We ran DFT-r2SCAN on In12Sn6Bi [R-3m] and found that its avg. Bader vol. (In) is 27.8 Å^3, its avg. Bader vol. (Sn) is 29.8 Å^3 and its avg. Bader vol. (Bi) is 39.5 Å^3.
When V6WCr [Cmmm] is calculated with DFT-r2SCAN, the avg. Bader vol. (V) is 12.1 Å^3, the avg. Bader vol. (W) is 20.6 Å^3 and the avg. Bader vol. (Cr) is 14.3 Å^3.
When TaZnAl [Amm2] is calculated with DFT-r2SCAN, the avg. Bader vol. (Ta) is 18.0 Å^3 and the avg. Bader vol. (Zn) is 15.7 Å^3.
We ran r2SCAN+rVV10 on Hg2AlSbCl4 [Pbcn] and found that its avg. Bader vol. (Hg) is 30.5 Å^3, its avg. Bader vol. (Al) is 4.5 Å^3, its avg. Bader vol. (Sb) is 30.1 Å^3 and its avg. Bader vol. (Cl) is 33.8 Å^3.